First-principles data

When BaZrP2O8 (P-3m1) is calculated with PBEsol0, the lowest optical phonon at the zone centre (negative if imaginary) is -43.02 cm⁻¹.

We ran DFT-PBEsol on CuScSn (P63mc) and found that its lowest optical phonon at the zone centre (negative if imaginary) is 99.42 cm⁻¹.

We ran DFT-r2SCAN on CaSnTe2 (R-3m) and found that its lowest optical phonon at the zone centre (negative if imaginary) is 54.08 cm⁻¹.

We ran PET-OMat-S (machine-learned potential) on MgAl2Te4 (I-4) and found that its lowest optical phonon at the zone centre (negative if imaginary) is 56.65 cm⁻¹, its mean lattice thermal conductivity at 300 K is 3.942 W/(m K), its lattice thermal conductivity across the c axis at 300 K is 3.638 W/(m K), its lattice thermal conductivity along the c axis at 300 K is 4.550 W/(m K) and its mean lattice thermal conductivity at 300 K with a single isotope of each element is 4.053 W/(m K).

When Sr2CoCu (R3m) is calculated with DFT-HSE06 (remark: doubtful), the lowest optical phonon at the zone centre (negative if imaginary) is 64.29 cm⁻¹.

We ran MACE-MPA-0 (machine-learned potential) on Al4NiPdRu4 (Amm2) (under uniaxial strain of -1.5% in the [001] direction, other dimensions fixed) and found that its lowest optical phonon at the zone centre (negative if imaginary) is 42.28 cm⁻¹.

We ran DFT-r2SCAN on Rh4AgLi (Pmmm) (+1.2% shear strain between [010] and [001]) and found that its lowest optical phonon at the zone centre (negative if imaginary) is 73.62 cm⁻¹.

We ran MACE-MPA-0 (machine-learned potential) on LiMg3Ge8 (R-3m) and found that its lowest optical phonon at the zone centre (negative if imaginary) is 51.69 cm⁻¹.

When Cl3HHg (P-1) (P = 1.5 GPa) is calculated with HSE06+D3, the lowest optical phonon at the zone centre (negative if imaginary) is 22.26 cm⁻¹.

We ran SevenNet-0+D3(BJ) (machine-learned potential) on SSeSi (C2/m) (-3% biaxial strain parallel to (001)) and found that its lowest optical phonon at the zone centre (negative if imaginary) is 62.71 cm⁻¹.

We ran DFT-HSE06 on InIr4Y (F-43m) and found that its lowest optical phonon at the zone centre (negative if imaginary) is -94.49 cm⁻¹.

When As2Li4Sr (R-3m) is calculated with PET-MAD-S 1.6 (machine-learned potential), the lowest optical phonon at the zone centre (negative if imaginary) is 90.83 cm⁻¹.

We ran DFT-PBEsol on Cu2GeMnSe3Te (Cm) and found that its lowest optical phonon at the zone centre (negative if imaginary) is 49.73 cm⁻¹.

We ran PET-OMat-S (machine-learned potential) on Zr2CoZn (P4/mmm) (remark: not the ground state) and found that its lowest optical phonon at the zone centre (negative if imaginary) is 97.09 cm⁻¹.

We ran SevenNet-l3i5 (machine-learned potential) on ScNi6P4 (P-6m2) and found that its lowest optical phonon at the zone centre (negative if imaginary) is 60.95 cm⁻¹.

When NbO4P (I41/a) is calculated with DFT-PBEsol, the lowest optical phonon at the zone centre (negative if imaginary) is -142.2 cm⁻¹.